According to r²SCAN with spin–orbit coupling, hexagonal LaNi3Pt2 (space group No. 191) has an orbital moment of Ni for c-axis magnetisation of 0.050 μ_B, an orbital moment of Pt for c-axis magnetisation of 0.026 μ_B and a Pt orbital moment for magnetization along the a axis of 0.050 μ_B.
At the r²SCAN+rVV10 level, monoclinic C10H8O6Pb (space group No. 15) shows a minimum H–O interatomic distance of 1.00 angstrom, a minimum H–C interatomic distance of 1.08 angstrom, a minimum C–O interatomic distance of 1.25 angstrom, a nearest-neighbour C–C distance of 1.39 angstrom and a minimum Pb–O interatomic distance of 2.34 angstrom.
At the r²SCAN+rVV10 level, TiNbS4 (space group P2/m) shows a real permittivity ε′ at 633 nm of 0.24 and an imaginary dielectric function ε_2(633 nm) of 10.
At the r²SCAN+rVV10 level, triclinic PdAu2F6 (space group No. 2) shows a stiffness coefficient c44 of 22.4 GPa, a stiffness coefficient c55 of 30.6 GPa, a stiffness coefficient c66 of 35.8 GPa, a stiffness coefficient c14 of -0.8 GPa, a stiffness coefficient c15 of -18.6 GPa and a stiffness coefficient c16 of 1.6 GPa.
According to r²SCAN+U, NdTiO3 (space group Pnma) has a m*_h,b of 5.3 m_0, an effective mass of holes in the c direction of 8.2 m_0 and a hole eff. mass (a direction) of 12 m_0.
At the PBEsol level, a tetragonal BeZn3Se4(100) slab (space group No. 121) (slab thickness = 5.5 Å) shows a surface electron affinity χ of 4.91 eV.
At the PBEsol+DMFT at 600 K with a fixed double counting, paramagnetic level, Ti4C3O (space group R-3m) shows a PM-state E_gap (DMFT) of 0.0 eV, a mass enhancement m*/m from DFT+DMFT of 1.14, a γ_DMFT per f.u. of 8.2 mJ/(mol K²), an instantaneous local moment from dynamical mean-field theory of 1.514 μ_B and a DMFT local moment m_loc on long timescales of 0.09 μ_B.
According to r²SCAN, CaYGa2 (space group Amm2) has an incompressibility of 55 GPa.
At the r²SCAN+rVV10 level, LiTl2AsBr6 (space group R-3) shows a hull distance of 31 meV/atom, a cohesive energy of 2.72 eV per atom, a ρ_calc of 5.58 g/cm^3 and a formation energy per atom including spin-orbit coupling of -0.856 eV per atom.
According to r²SCAN, rhombohedral Sc(OH)3 (space group No. 148) has a stiffness coefficient c15 of -2.5 GPa.
At the r²SCAN level, La12Co2Ir5 (space group C2/m) shows a DOS(E_F) (with SOC) of 0.78 per eV per atom and a cohesive energy with SOC of 5.07 eV per atom.
According to r²SCAN+rVV10 with HSE06 band edges, a H interstitial defect in B1 SrSe (Δμ at the growth limit of lowest defect ΔH_f) has a formation energy (charge +1, Fermi level at VBM) of 0.54 eV, a formation energy (charge 0, Fermi level at VBM) of 2.56 eV and a formation energy (charge -1, Fermi level at VBM) of 3.95 eV.